Calculated properties

[an optimally tuned hybrid (PBE-based)] Ag2 Se4 W1 in I4̄2m: tuned percentage of short-range HF exchange = 23.2 %, spatial spread of the Wannier orbital on which the hybrid functional is tuned = 2.82 Å²
[an optimally tuned hybrid (PBE-based)] Mn1 N32 Nb1 Sr24 W6 in Cm: tuned percentage of short-range HF exchange = 14.9 %, spatial spread of the Wannier orbital on which the hybrid functional is tuned = 2.24 Å²
[an optimally tuned hybrid (PBE-based)] Al3 As2 Cu1 Se2 in P4̄m2: tuned percentage of short-range HF exchange = 27.8 %, spatial spread of the Wannier orbital on which the hybrid functional is tuned = 0.65 Å²
[an optimally tuned hybrid (PBE-based)] B-Ta₂O₅: tuned percentage of short-range HF exchange = 24.7 %, spatial spread of the Wannier orbital on which the hybrid functional is tuned = 1.06 Å²